Simulation summary

According to DFT (PBEsol), HfCr3Al2C2 [P3m1] has a unit cell volume (8 atoms) of 96.55 Å³.
According to SCAN+rVV10, NbNi<sub>4</sub> [I4/m] has a cell volume V (Z = 2) of 115.6 Å³.
At the r2SCAN meta-GGA level, Ti<sub>2</sub>InN MAX phase shows a unit cell volume of 114.5 Å³, a number of atoms in the cell of 8 and a volume per atom of 14.31 Å³.
At the SevenNet-0 (machine-learned potential) level, Y<sub>4</sub>Ru<sub>4</sub>Ga [C2/m] shows a volume of the unit cell (Z = 2) of 384.0 Å³ and a volume per atom of 21.33 Å³.
At the r2SCAN meta-GGA level, Hg<sub>2</sub>Pt<sub>2</sub>Ga [Immm] shows a volume of the unit cell of 189.4 Å³ and a number of atoms in the cell of 10.
According to r²SCAN+rVV10, Cr<sub>2</sub>CCl<sub>2</sub> [R-3m] has a unit cell volume (hexagonal axes) of 220.3 Å³, a number of formula units Z of 3 and a volume per atom of 14.69 Å³.
At the r²SCAN+rVV10 level, YCuAlP [P4/nmm] shows a conventional cell volume of 150.4 Å³, a number of atoms in the cell of 8 and a volume per atom of 18.80 Å³.
According to r2SCAN meta-GGA, AgBi<sub>2</sub>TaO<sub>6</sub> [P2<sub>1</sub>/c] has a volume of the conventional unit cell of 295.2 Å³, a number of atoms in the cell of 20 and a volume per atom of 14.76 Å³.
According to r2SCAN meta-GGA, Tl<sub>2</sub>Te<sub>2</sub>Se [Pnma] has a unit cell volume of 673.4 Å³ and a number of atoms in the cell of 20.
At the r²SCANh level, natisite-type Li<sub>2</sub>TiGeO<sub>5</sub> shows a cell volume V (Z = 2) of 191.7 Å³ and a volume per atom of 10.65 Å³.
At the DFT-LDA level, In<sub>8</sub>P<sub>5</sub>As<sub>3</sub> [Pm] shows a unit-cell volume of 413.7 Å³ and a number of formula units Z of 1.
According to r2SCAN meta-GGA, Hf<sub>2</sub>AlC [R3m] has a unit cell volume (hexagonal axes, 12 atoms) of 198.7 Å³ and a volume per atom of 16.56 Å³.